Q: What does r²SCAN+rVV10 give for KCuPuTe3 (Cmcm)?
A: The mean electron effective mass is 6.70 electron masses.

Task: estimate the HSE06 result for BaSr3Bi2O (I4mm).
Answer: theoretical band gap 1.25 eV